Simulation summary

| Compound | Space group | Method | Bandgap (r2SCAN, SOC not included) [eV] |
|---|---|---|---|
| Cs₃TlO₂ | #59 | r²SCAN | 1.11 |
| LiMg₂ReH₆ | #166 | r²SCAN | 2.55 |
| K₂TeO₄ (dipotassium tellurate) | #70 | r²SCAN | 3.48 |
| LaBiAl₂O₆ | #44 | r²SCAN | 3.91 |